{"formula": "SrCuZnGa", "sg": "No. 160", "xc": "r2SCAN", "shear elastic modulus [GPa]": 25.6, "Young's modulus of elasticity [GPa]": 66.4, "Poisson coefficient": 0.30, "theoretical density [g/cm3]": 5.44, "bulk modulus [GPa]": 52.6, "elastic anisotropy index Aᵁ": 2.4}
{"formula": "copper(I) tetracyanoborate (CuBC4N4)", "sg": "No. 215", "xc": "r2SCAN", "largest electro-optic tensor element rij [pm/V]": 9.98, "largest EO figure of merit n³r [pm/V]": 55.0, "max. EO figure of merit n³r/εr (εr parallel to the field) [pm/V]": 16.7, "real part of the refractive index": 1.767}
{"formula": "CaGdNi2Al4", "sg": "No. 38", "xc": "r2SCAN", "shortest Ni–Al bond length [angstrom]": 2.44, "shortest Ca–Ni bond length [angstrom]": 2.81, "shortest Gd–Ni bond length [angstrom]": 2.83}
{"formula": "NiPt6Sb", "sg": "No. 69", "xc": "r2SCAN + spin-orbit coupling", "magnetic polarization J (spin only) [T]": 0.12}
{"formula": "TiSi2/Si(111) Schottky junction, with segregated Cl", "xc": "r2SCAN with HSE06 band edges", "remark": "this method failed its lab check", "n-type Schottky barrier height [eV]": 0.37, "p-type Schottky barrier height [eV]": 0.75}
{"formula": "Ca2IrCu3", "sg": "No. 166", "xc": "r2SCAN", "ε2 at 0.5 eV excluding the intraband (Drude) term": 51, "ε2 at 0.75 eV excluding the intraband (Drude) term": 51, "ε2 at 1 eV excluding the intraband (Drude) term": 33, "ε2 at 1.25 eV excluding the intraband (Drude) term": 24, "ε2 at 1.5 eV excluding the intraband (Drude) term": 24, "ε2 at 2 eV excluding the intraband (Drude) term": 25}
{"formula": "Tl3Mn2Br8", "sg": "C2/m", "xc": "r2SCAN+U+rVV10", "Tl 6s PDOS at EF (states/eV/Tl atom)": 0.20, "Tl 6p PDOS at EF (states/eV/Tl atom)": 0.021, "Mn 3d PDOS at EF (states/eV/Mn atom)": 0.33, "Br 4p PDOS at EF (states/eV/Br atom)": 0.39}
{"formula": "CaCu2F8", "sg": "No. 97", "xc": "r2SCAN + spin-orbit coupling", "SOC-induced valence-band spin splitting [meV]": 1, "CB spin splitting [meV]": 0.00}
{"formula": "Y3FeSi3", "sg": "No. 12", "xc": "r2SCAN", "bulk resistivity times mean free path along the axis where the product is largest [×10⁻¹⁶ Ω m²]": 73.5}
{"formula": "LaFe4B", "sg": "No. 191", "xc": "r2SCAN", "bulk resistivity times mean free path along the axis where the product is largest [×10⁻¹⁶ Ω m²]": 20.2, "transport spin polarization [%]": 50}
{"formula": "Sc2Mg5Zn", "sg": "No. 38", "xc": "r2SCAN", "Sc 3d PDOS at EF (states/eV/Sc atom)": 1.83, "Zn 3d PDOS at EF (states/eV/Zn atom)": 0.011}
{"formula": "Cs2MgBr3Cl", "sg": "No. 71", "xc": "MACE-MPA-0+D3(BJ) (machine-learned potential)", "bulk modulus K [GPa]": 19}
{"formula": "BeGeAsP", "sg": "No. 24", "xc": "r2SCAN", "elastic modulus c11 [GPa]": 148, "elastic modulus c12 [GPa]": 53.0, "elastic modulus c13 [GPa]": 51.4, "elastic modulus c22 [GPa]": 147, "elastic modulus c23 [GPa]": 50.6, "elastic modulus c33 [GPa]": 151}
{"formula": "V2FePt5", "sg": "No. 65", "xc": "MACE-MPA-0 (machine-learned potential)", "heat of formation [eV atom⁻¹]": -0.5}
{"formula": "C6H12Li2O12S2", "sg": "No. 2", "case": "holes", "xc": "r2SCAN + spin-orbit coupling", "remark": "The holes are so heavy that they may hop rather than move in bands, which the calculation assumes", "maximum power factor divided by relaxation time at room temperature [×10¹⁰ W/(m K² s)]": 5.3, "maximum power factor divided by relaxation time at 600 K [×10¹⁰ W/(m K² s)]": 3.4, "maximum power factor divided by relaxation time at 900 K [×10¹⁰ W/(m K² s)]": 2.4}
{"formula": "Ca2OSe", "sg": "No. 12", "xc": "r2SCAN", "magnetization M [μB/atom]": 0.0}
{"formula": "NiMn3Sn2(PO4)6", "sg": "No. 1", "xc": "r2SCAN+U", "heat of formation [eV atom⁻¹]": -2.2}
{"formula": "Ca8Rh2Ga", "sg": "No. 8", "xc": "r2SCAN", "bulk resistivity times mean free path along the axis where the product is largest [×10⁻¹⁶ Ω m²]": 32.6}
{"formula": "a-Zn0.67In0.33O1.16", "xc": "r2SCAN+rVV10", "remark": "a learned potential made the glass; this method failed its lab check; its conductivities tend to be low", "Allen-Feldman thermal conductivity at 600 K [W/(m K)]": 0.873}
{"formula": "InPuBr4", "sg": "No. 15", "xc": "r2SCAN+rVV10 shifted to the HSE06 gap", "computed energy difference ΔE (absorption onset minus band gap) [eV]": 0.29, "threshold energy for direct absorption of 10 per micrometer [eV]": 4.83, "direct-transition absorption coefficient α(589 nm) [per μm]": 0.00, "theoretical maximum power conversion efficiency of a 0.5 μm thick solar cell from direct absorption [%]": 8.0}
{"formula": "CsKBi2O4", "sg": "No. 5", "xc": "r2SCAN", "mean atoms-in-molecules (AIM) basin volume for Cs [Å^3]": 33.8, "mean atoms-in-molecules (AIM) basin volume for K [Å^3]": 21.9, "mean atoms-in-molecules (AIM) basin volume for Bi [Å^3]": 26.5, "mean atoms-in-molecules (AIM) basin volume for O [Å^3]": 17.5}
{"formula": "Hf3ZnC2", "sg": "No. 194", "xc": "r2SCAN+rVV10", "theoretical density [g/cm3]": 11.58, "formation energy ΔEcp relative to the most competing phases [meV/atom]": 58, "cohesive energy Ec [eV atom⁻¹]": 7.01, "density of states at the Fermi energy [per eV per atom]": 0.27}
{"formula": "Cm InGa3N4(010) [wurtzite (11-20)] on I-42m Cu2CdSnS4(001)", "xc": "r2SCAN+rVV10 with HSE06 band edges", "valence band offset of the film with respect to the substrate [eV]": -0.26, "conduction band offset of the film with respect to the substrate [eV]": 0.86}
{"formula": "Mg3Zn2Ga3", "sg": "No. 63", "xc": "r2SCAN", "occupation n_3d per Zn atom": 9.9, "EF-referenced center of mass of the occupied Zn 3d partial DOS [eV]": -7.86, "occupation n_4s per Ga atom": 1.5, "EF-referenced center of mass of the occupied Ga 4s partial DOS [eV]": -6.52, "occupation n_4p per Ga atom": 3.3, "EF-referenced center of mass of the occupied Ga 4p partial DOS [eV]": -3.02}
{"formula": "Pb2ZnSSe2", "sg": "No. 156", "xc": "PBEsol", "heat of formation [eV atom⁻¹]": -0.4}
{"formula": "P4/mmm TaRu(101) on P-4m2 CdZnTe2(112) [zincblende (110)]", "xc": "r2SCAN+rVV10", "remark": "this method failed a lab check: work of separation", "ideal work of separation [J/m^2]": 1.70}
{"formula": "nickel (Ni)", "sg": "No. 139", "xc": "r2SCAN", "wavelength at the reflectance minimum [nm]": 550, "R at the reflectance dip [%]": 65}
{"formula": "AgMg2InSe4", "sg": "No. 8", "case": "interstitial H (H_i), in the growth that favours it most", "xc": "r2SCAN+rVV10 with HSE06 band edges", "remark": "further charges may be stable", "midgap formation energy [eV]": 1.26}
{"formula": "Sr2MnMoO6", "sg": "No. 87", "xc": "r2SCAN+U", "density-of-states mass of conduction electrons [m₀]": 4.5, "conduction-band effective DOS at room temperature [cm⁻³]": 2.4e+20, "energy separation to the next conduction band of the same spin [eV]": 0.00, "mh [m₀]": 1.0, "valence band DOS mass [m₀]": 3.8, "effective density of states for holes at room temperature [cm⁻³]": 1.9e+20}
{"formula": "perovskite holmium scandate", "xc": "HSE06", "heat of formation [eV atom⁻¹]": -3.7}
{"formula": "Tl3Ge2Br2Cl5", "sg": "No. 139", "xc": "r2SCAN + spin-orbit coupling", "SOC-induced valence-band spin splitting [meV]": 0.00, "valence-band spin-splitting coefficient α [eV Å]": 0.00, "CB spin splitting [meV]": 0.00, "spin-splitting coefficient αCB [eV Å]": 0.00}
{"formula": "Na2In2B2P4O16(OH)2", "sg": "No. 14", "xc": "r2SCAN shifted to the HSE06 gap", "refractive index at 589 nm for light polarized along b": 1.60, "principal refractive index at 589 nm (19° from a)": 1.61, "n(589 nm) at 51° from c": 1.62}